DFT results

According to r²SCAN, P1 Pt1 Sc1 in Pnma, No. 62 has a vibrational entropy (50 K) of 11.4 J/(mol K), a vibrational entropy (100 K) of 31.8 J/(mol K), a vibrational entropy (200 K) of 67.8 J/(mol K), a vibrational entropy (298 K) of 93.6 J/(mol K), a vibrational entropy (600 K) of 143.4 J/(mol K) and a vibrational entropy (1000 K) of 180.9 J/(mol K). According to r²SCAN, Cu9Al4 with Pt on 14 of 36 Cu sites and In on 2 of 16 Al sites (remark: it fails the test of stability) has a volume change on forming from the elements of -3.62 %, a heat of formation of -0.5175 eV/atom and an energy above competing phases of 0.0914 eV/atom. At the r2SCAN+rVV10 level, Cu2Ga2Te3Se in C2 shows a vibrational entropy (50 K) of 46.4 J/(mol K), a vibrational entropy (100 K) of 122.4 J/(mol K), a vibrational entropy (200 K) of 236.0 J/(mol K), a vibrational entropy (298 K) of 310.4 J/(mol K), a vibrational entropy (600 K) of 447.2 J/(mol K) and a vibrational entropy (1000 K) of 548.0 J/(mol K). According to PBEsol+DMFT, the Hf5 Mn1 Sb2 (101) surface in I4/mcm, No. 140 (thickness t = 4.9 Å) has an electronic heat capacity coefficient γ of 14.896 mJ/(mol K²). According to PBEsol+DMFT, Co1 Ta2 in I4/mcm, No. 140 (-2% (110) biaxial strain) has an electronic heat capacity coefficient γ of 5.964 mJ/(mol K²). According to r²SCAN, Mg5Au in Cmcm has an energy above hull of 62 meV/atom, a cohesive energy of 2.22 eV/atom, a states at Fermi level of 0.37 per eV per atom, an unenhanced Sommerfeld coefficient of 5.16 mJ/(mol K²), a density of 4.15 g/cm³ and a formation energy with spin-orbit coupling of -0.236 eV/atom. According to r²SCAN, Pt4 Sc3 Ti1 in I4/mmm, No. 139 has an energy above hull of 79 meV/atom, a cohesive energy of 6.11 eV/atom, a states at Fermi level of 0.76 per eV per atom, an unenhanced Sommerfeld coefficient of 14.40 mJ/(mol K²), a density of 11.58 g/cm³ and a formation energy with spin-orbit coupling of -1.150 eV/atom. At the PBEsol+DMFT at 600 K with a fixed double counting level, Co1 Ti8 V1 in P4/m, No. 83 (double counting: fixed, bands: pbesol, kelvin: 600) shows a magnetic ions' share of the states at the poorer edge of the gap by DMFT, taken as 0 if there is no gap or a wide band sets it of 0.00 % and an electronic heat capacity coefficient by DMFT of 59 mJ/(mol K²). According to r2SCAN+rVV10, N1 P3 Sr6 in R-3, No. 148 has an isochoric heat capacity (50 K) of 83 J/(mol K), an isochoric heat capacity (100 K) of 162 J/(mol K), an isochoric heat capacity (200 K) of 219 J/(mol K), an isochoric heat capacity (298 K) of 235 J/(mol K), an isochoric heat capacity (600 K) of 246 J/(mol K) and an isochoric heat capacity (1000 K) of 248 J/(mol K). According to PET-OMAD-S (machine-learned potential), B2 Ga1 N1 Sb2 in P3m1, No. 156 has a lowest optical phonon at the zone centre (negative if imaginary) of 61.07 cm⁻¹, a mean linear thermal expansion coefficient at 300 K of 6.779 10⁻⁶/K, a thermal expansion coefficient across the c axis at 300 K of 10.87 10⁻⁶/K, a thermal expansion coefficient along the c axis at 300 K of -1.397 10⁻⁶/K, a mean Grüneisen parameter at 300 K of 1.032 and a heat capacity at constant pressure at 300 K of 115.20 J/(mol K). At the PBEsol+DMFT level, As1 Cu1 Se4 in I4_1md, No. 109 shows an electronic heat capacity coefficient γ of 2.874 mJ/(mol K²). According to r²SCAN, Ca1 La1 Ni4 in F-43m, No. 216 has an energy above hull of 12 meV/atom, a cohesive energy of 4.31 eV/atom, a states at Fermi level of 0.95 per eV per atom, an unenhanced Sommerfeld coefficient of 13.50 mJ/(mol K²) and a density of 7.34 g/cm³.